Computed values

Sn2ZrTiO6 [Amm2], -0.75% biaxial strain in the (001) plane by SevenNet-0 (machine-learned potential) → strain energy 0.990 meV/atom, average in-plane stress (tensile positive) -1.475 GPa
rhombohedral BaTiO₃, biaxial ε_∥ = +0.5%, (0001) plane by PET-OMAD-S+D3(BJ) (machine-learned potential) → strain energy 0.663 meV/atom, average in-plane stress (tensile positive) 1.700 GPa